silver(II) hexafluoroantimonate [P-1]
functional: r²SCAN+rVV10
bulk modulus B0: 24 GPa

K2MgPuSe4 [P2/m]
functional: r²SCAN+rVV10
energy above the convex hull: 15 meV per atom
cohesive energy per atom: 3.83 eV/atom
calculated density: 4.99 g/cc
ΔEf with SOC: -1.567 eV/atom